First-principles data

Fe3CoPt4Ni4 (Pmm2) by EAM (force field) -> cell volume (Z = 1) 144.3 Å³
Si$_2$Sb$_3$ (P$\bar{3}$m1) by r²SCAN+rVV10 -> cell volume (Z = 2) 294.9 Å³, volume per atom 29.49 Å³
CaMgAsCl (R$\bar{3}$m) by PBEsol+D3(BJ) (remark: doubtful: it relaxed to a cell whose proportions differ from the given one's by over 8%) -> cell volume (hexagonal axes, Z = 6) 544.9 Å³
MgWPt2 (P4/mmm) by DFT (LDA) -> cell volume 60.13 Å³, number of formula units Z 1